Calculated properties

Calculations on the orthorhombic Sr3Sn2O7(100)/rhombohedral NaHoS2(10-14) interface with r2SCAN+rVV10 with HSE06 band edges (remark: 4f levels left out) yield a valence offset (film less substrate) of -2.02 eV and a conduction offset (film less substrate) of -1.00 eV.